Within r2SCAN+D3(BJ), AgAu in P4/mmm (1 + 1 superlattice) (remark: doubtful: the k-mesh, or the interpolation on it, may be too coarse) is found to have a N(E) within ~0.4 eV of E_F of 0.255 states/eV per atom. Within WC, P2 Pd2 Sr1 in Fmmm, #69 is found to have a N(E) within ~0.4 eV of E_F of 0.388 states/eV per atom.